Simulation summary

cubic Nb3Sn by DFT-PBEsol -> volume of the unit cell 145.2 Å³, number of formula units Z 2, volume per atom 18.16 Å³
Cl6CsCuPdRb [I-4m2, tetragonal] by DFT-HSE06 -> unit cell volume (Z = 2) 524.9 Å³
CuO6TeZn2 [P2_1/c, monoclinic] by r²SCAN+U -> unit cell volume (20 atoms) 213.8 Å³
iron arsenide (FeAs2) [Pnnm, orthorhombic] by DFT-r2SCAN -> conventional cell volume (6 atoms) 90.00 Å³
inverse spinel O4SnZn2 [Imma, orthorhombic] by r²SCAN+rVV10 -> conventional cell volume 322.8 Å³, number of atoms in the cell 28
spinel CdIn2O4 [Fd-3m] by PET-OMat-S (machine-learned potential) -> unit cell volume 813.2 Å³, number of atoms in the cell 56
potassium calcium praseodymium chloride (KCaPrCl6) [P-31c, trigonal] by r²SCAN+rVV10 -> unit-cell volume (18 atoms) 570.4 Å³
EuLuHgCd intermetallic [I-4m2, tetragonal] by MACE-MPA-0 (machine-learned potential) -> cell volume V 216.4 Å³, number of atoms in the cell 8